Simulation summary

crystal  symmetry  theory  thermal expansion at 300 K (a) [ppm/K]  thermal expansion at 300 K (b) [ppm/K]  thermal expansion at 300 K (c) [ppm/K]
tetragonal AlInSb2  I-42d  r2SCAN+rVV10  5.3  5.3  4.3
FeB-type zirconium monogermanide  -  DFT-r2SCAN  9.9  10.9  7.2
hexagonal B3Ru2  P63/mmc  DFT-r2SCAN  5.3  5.3  4.1